Computed values

With AM05, we obtain for α-quartz silica (space group P3_221) a volume of the conventional unit cell of 110.6 Å³ and a number of formula units Z of 3. Calculations on La2AlGe3 (space group Imm2) with r2SCAN meta-GGA yield a volume of the conventional unit cell of 287.3 Å³ and a number of atoms in the cell of 12. With SevenNet-l3i5 (machine-learned potential), we obtain for ScN (space group P63/mmc) a volume of the conventional unit cell (Z = 2) of 54.42 Å³. Calculations on BaC2MgO6 (space group R-3) with DFT (PBEsol) yield a volume of the conventional unit cell (hexagonal axes, 30 atoms) of 364.1 Å³. With DFT-LDA, we obtain for δ′-dititanium nitride (space group I4_1/amd) a volume of the conventional unit cell (Z = 4) of 144.5 Å³ and a volume per atom of 12.05 Å³. Calculations on CdGeS4Tl2 (space group I-42m) with TPSSh yield a volume of the conventional unit cell (16 atoms) of 397.0 Å³. With r2SCAN meta-GGA, we obtain for CoRhW2 (space group P1) a volume of the conventional unit cell of 165.4 Å³ and a number of formula units Z of 3. Calculations on NiPt2Ta (space group I4/mmm) with SOGGA11 yield a volume of the conventional unit cell of 118.8 Å³ and a number of atoms in the cell of 8. With DFT (PBEsol), we obtain for AuTiZn2 (space group Fm-3m) a volume of the conventional unit cell (16 atoms) of 236.4 Å³. Calculations on AsCs4P5 (space group Cm) with DFT (PBEsol) yield a volume of the conventional unit cell of 708.8 Å³ and a number of formula units Z of 2. With PET-OMat-S (machine-learned potential), we obtain for MgGeN2 (space group R-3m) a volume of the conventional unit cell (hexagonal axes, Z = 3) of 170.4 Å³ and a volume per atom of 14.20 Å³. With PET-OMat-S (machine-learned potential), we obtain for BiHfPd (space group P-62m) a volume of the conventional unit cell of 191.4 Å³, a number of atoms in the cell of 9 and a volume per atom of 21.26 Å³. With DFT (PBEsol), we obtain for GaIn2PSb2 (space group P3m1) a volume of the conventional unit cell of 176.5 Å³, a number of atoms in the cell of 6 and a volume per atom of 29.42 Å³. With DFT (PBEsol), we obtain for HgO2Zn (space group P3m1) a volume of the conventional unit cell (4 atoms) of 57.03 Å³ and a volume per atom of 14.26 Å³. Calculations on N3V4Zn3Zr2 (space group C2/c) with r2SCAN meta-GGA yield a volume of the conventional unit cell of 599.5 Å³ and a number of formula units Z of 4. With WC, we obtain for Cu2HfZn (space group Fm-3m) a volume of the conventional unit cell (16 atoms) of 223.4 Å³. Calculations on Ba2GeP2 (space group P21/c) with r2SCAN+rVV10 yield a volume of the conventional unit cell (Z = 4) of 588.2 Å³ and a volume per atom of 29.41 Å³. With MACE-MPA-0 (machine-learned potential), we obtain for Al2NbO8Ta (space group Cm) a volume of the conventional unit cell of 296.8 Å³ and a number of atoms in the cell of 24. Calculations on RaIrSb (space group P213) with r2SCAN meta-GGA yield a volume of the conventional unit cell of 364.3 Å³, a number of atoms in the cell of 12 and a volume per atom of 30.36 Å³. With rev-vdW-DF2, we obtain for lead tetraborate (PbB4O7) (space group Pmn2_1) a volume of the conventional unit cell of 207.4 Å³, a number of atoms in the cell of 24 and a volume per atom of 8.640 Å³. Calculations on Ge3O8Sn (space group C2/m) with DFT (PBEsol) yield a volume of the conventional unit cell of 242.1 Å³ and a number of formula units Z of 2. With r2SCAN+SOC, we obtain for MgAgAs-type GePtTi a volume of the conventional unit cell (Z = 4) of 209.9 Å³ and a volume per atom of 17.49 Å³. Calculations on Ca2RuAlO6 (space group Fm-3m) with r2SCAN meta-GGA (remark: not the ground state) yield a volume of the conventional unit cell of 434.4 Å³ and a number of formula units Z of 4. Calculations on MnMo2O6 (space group Pnnm) with r2SCAN+U yield a volume of the conventional unit cell (18 atoms) of 205.9 Å³ and a volume per atom of 11.44 Å³. With r2SCAN meta-GGA, we obtain for C5Si3TiV (space group P3m1) a volume of the conventional unit cell (Z = 1) of 110.9 Å³. Calculations on SbAsTe3 (space group C2/m) with rVV10 yield a volume of the conventional unit cell (Z = 4) of 640.8 Å³. With DFT (PBEsol), we obtain for Ga2NAs (space group P-4m2) a volume of the conventional unit cell of 65.61 Å³ and a number of formula units Z of 1. Calculations on GeHgO3 (space group R-3c) with DFT (PBEsol) yield a volume of the conventional unit cell (hexagonal axes, 30 atoms) of 322.7 Å³. Calculations on TaCoNi (space group Imma) with r2SCAN meta-GGA yield a volume of the conventional unit cell (12 atoms) of 151.8 Å³. With WC, we obtain for NbTa3 (space group Cmmm) a volume of the conventional unit cell of 142.0 Å³ and a number of atoms in the cell of 8. Calculations on OSb3Te3 (space group P6_3/m) with SG4 yield a volume of the conventional unit cell (Z = 2) of 407.1 Å³. With r2SCAN meta-GGA, we obtain for Ti2Co2IrPtAl2 (space group P-4m2) a volume of the conventional unit cell (Z = 1) of 109.7 Å³.